Computed values

* Cu6SeTe5 (No. 8): MACE-MPA-0 (machine-learned potential) volume of the conventional unit cell 585.0 Å³, number of formula units Z 2, volume per atom 24.37 Å³
* γ′-Co3Ti: DFT (r2SCAN) volume of the unit cell 46.16 Å³, number of formula units Z 1
* NbVO4 (No. 14): DFT-PBEsol unit cell volume 129.5 Å³, number of formula units Z 2
* LiGaSeS (I212121): hybrid DFT (HSE06) conventional cell volume 346.1 Å³, number of formula units Z 4
* Na2Y2PaS6 (C2/m): r2SCAN+rVV10 cell volume (Z = 2) 543.0 Å³
* TaHf4N5 (No. 139): PET-MAD-S 1.6 (machine-learned potential) volume of the unit cell (Z = 2) 228.8 Å³
* ordered PbSe0.25Te0.75 (No. 12): PET-OMAD-S (machine-learned potential) volume of the unit cell 514.4 Å³, number of atoms in the cell 16
* HfNiY3N5 (No. 12): DFT (r2SCAN) unit cell volume 508.4 Å³, number of atoms in the cell 40, volume per atom 12.71 Å³
* ZnTi5Ge2 (No. 139): DFT-PBEsol volume of the conventional unit cell (Z = 2) 246.3 Å³
* γ-CuTi: SevenNet-0 (machine-learned potential) unit cell volume (4 atoms) 57.51 Å³, volume per atom 14.38 Å³
* fcc Au: EAM (force field) volume of the unit cell (4 atoms) 67.92 Å³
* BiAlSr2O6 (No. 225): DFT-PBEsol volume of the conventional unit cell (Z = 4) 502.0 Å³